Pd(O$_{2}$)F$_{2}$ (space group P$\bar{1}$) was studied in r²SCAN+rVV10, where its compression modulus equals 38 GPa.

TiPd$_{6}$Au (space group P4/mmm) was studied in DFT-r2SCAN, where its compression modulus equals 185 GPa.

Pd$_{2}$Te$_{3}$ (space group R$\bar{3}$m) was studied in r²SCAN+rVV10, where its compression modulus equals 66 GPa.

In$_{4}$AlAsN$_{2}$Sb$_{2}$ (space group Cm) was studied in PET-OMat-S (machine-learned potential), where its compression modulus equals 61 GPa.

Within PET-MAD-S 1.6 (machine-learned potential), Zn$_{4}$Mg$_{3}$Se$_{3}$Te$_{4}$ (space group R3m) is found to have a compression modulus of 44 GPa.

Within DFT-r2SCAN, ordered ZnSe$_{0.2}$S$_{0.8}$ (space group P3m1) is found to have a compression modulus of 75 GPa.

Within DFT-r2SCAN, Ti$_{2}$MoMn$_{3}$ (space group P4/mmm) is found to have a compression modulus of 188 GPa.

MoCrCo$_{2}$ (space group P4/mmm) was studied in DFT-r2SCAN, where its compression modulus equals 174 GPa.

ScHfNi$_{2}$Ga$_{4}$ (space group Amm2) was studied in DFT-r2SCAN, where its compression modulus equals 137 GPa.

CoSn2O5 (space group Cmcm) was studied in r²SCAN+U, where its compression modulus equals 162 GPa.

Cs$_{2}$Ca$_{2}$H$_{2}$ClF$_{3}$ (space group Fmmm) was studied in PET-MAD-S 1.6 (machine-learned potential), where its compression modulus equals 36 GPa.

Within DFT-r2SCAN, ZnSnP$_{2}$ (zinc tin diphosphide) (space group P$\bar{4}$m2) is found to have a compression modulus of 74 GPa. Experimentally, ZnSnP2 (chalcopyrite, I-42d) has a bulk modulus of 69.4 GPa (298 K).

Within DFT-r2SCAN, VPd$_{4}$Cu (space group Pmmm) is found to have a compression modulus of 177 GPa.

Within DFT-r2SCAN, Ag$_{3}$Sn$_{4}$ (space group R$\bar{3}$m) is found to have a compression modulus of 65 GPa.

Within DFT-r2SCAN, Sc$_{10}$C$_{3}$Bi$_{4}$ (space group I4/mmm) is found to have a compression modulus of 87 GPa.

Within DFT-r2SCAN, Hf$_{2}$TiNbC$_{4}$ (space group P2/m) is found to have a compression modulus of 266 GPa.